crystal	symmetry	functional	result
Sr$_{4}$Pb$_{4}$S$_{4}$TeSe$_{3}$	R3m, #160	DFT (r2SCAN)	unit cell volume (hexagonal axes, 48 atoms) 1420 Å³
SmMn6Sn6	P6/mmm	DFT (r2SCAN)	conventional cell volume 259.3 Å³; number of formula units Z 1; volume per atom 19.95 Å³
Ag$_{4}$TeSe	P2$_{1}$, #4	SCAN+rVV10	cell volume V 250.9 Å³; number of formula units Z 2
Zr$_{2}$NbIn intermetallic	P4/mmm, #123	r2SCAN+D3(BJ)	unit cell volume 83.75 Å³; number of formula units Z 1